When SbB3N4 in Amm2, #38 is calculated with MS1, the formation enthalpy is -0.3 eV per atom.

We ran r²SCAN+rVV10 with HSE06 band edges on Mo vacancy in WMoS4 in Amm2 (in the growth that favours it most) (remark: further charges may be stable) and found that its formation energy for EF in the middle of the band gap is 3.81 eV.